KAuSn (C2/m, #12)
functional: Eliashberg theory (on r²SCAN's linear response, with PBEsol's spin-orbit correction)
linear specific heat coefficient γel (r2SCAN, incl. any SOC correction): 3.83 mJ/(mol K²)
anisotropic Migdal–Eliashberg critical temperature Tc (r²SCAN, SOC-corrected where applicable): 0.6 K
dimensionless e-ph coupling constant: 0.50
superconducting critical temperature Tc from the isotropic Eliashberg equations: 0.5 K
clean-limit London penetration depth (r2SCAN, with any spin-orbit correction): 72 nm
coherence length ξ of the defect-free superconductor from r2SCAN, with any correction for spin-orbit interaction: 1064 nm

NbMo2C2 (R-3m), spin-orbit: if heavy
functional: r²SCAN with the coupling to phonons
linear specific heat coefficient γel (r2SCAN, incl. any SOC correction): 10.19 mJ/(mol K²)

BaGeSi (I41md, #109), spin-orbit: if heavy
functional: r²SCAN with the coupling to phonons
linear specific heat coefficient γel (r2SCAN, incl. any SOC correction): 3.88 mJ/(mol K²)

CaAl3 (R-3m, #166), spin-orbit: if heavy
functional: r²SCAN with the coupling to phonons
linear specific heat coefficient γel (r2SCAN, incl. any SOC correction): 6.20 mJ/(mol K²)